Calculated properties

Crystal & Space group & System & Functional & Remark & Result \\
\hline
m-ZrO$_2$ & - & Ca on the Zr site adjacent to Nb on the Zr site & PBE0 & the host may rearrange around Ca_Zr–Nb_Zr(+1) & transition level ε(+1/-1) measured from the VBM 1.46 eV \\
Ir$_4$ZrHf$_2$Mg & R$\bar{3}$m & - & r²SCAN & - & ⟨V$_{Bader}$⟩(Mg) 5.2 Å³; ⟨V$_{Bader}$⟩(Hf) 12.3 Å³; ⟨V$_{Bader}$⟩(Zr) 11.7 Å³; ⟨V$_{Bader}$⟩(Ir) 23.7 Å³ \\
V2O3F3 & C2 & - & HSE & - & calculated bandgap energy 2.78 eV \\
K3Nb3O6(BO3)2 & P31m & - & r²SCAN & - & P$_{sp}$ 23.8 μC cm⁻²; barrier height for polarisation switching, upper bound 1.8 meV atom⁻¹; upper limit on the depth of the polar energy well 1.8 meV atom⁻¹; ideal polarisation reversal field (upper limit) 1.4 MV/cm; nonpolar reference energy per atom above the polar state 1.8 meV atom⁻¹ \\
Ba2MgAg4Ge3 & P-4m2 & - & r²SCAN & - & unscreened free-electron (Drude) plasma energy 3.84 eV; unscreened plasma energy (minimum over polarisation directions) 2.94 eV; lowest-energy plasmon 11.11 eV; plasmonic figure of merit −ε′/ε″ at 633 nm 0.36; solar absorptance of an opaque sample 43 %; daylight transmittance of a 10 nm film 37 % \\
ThS$_2$ & Fm$\bar{3}$m & (111)-oriented surface, 11.4 Å film & SevenNet-l3i5 (machine-learned potential) & - & surface energy σ 0.40 J/m^2 \\
InZnYS$_3$ & Cmcm & - & r²SCAN & - & E$_{hull}$ 96 meV atom⁻¹; cohesive energy 4.16 eV per atom; mass density 4.12 g/cc \\
Ra2CuO3 & Immm & - & r²SCAN & - & E$_{hull}$ 0.0 meV atom⁻¹; cohesive energy 4.58 eV per atom; mass density 8.46 g/cc; ΔH$_f$ (incl. SOC) -2.028 eV per atom \\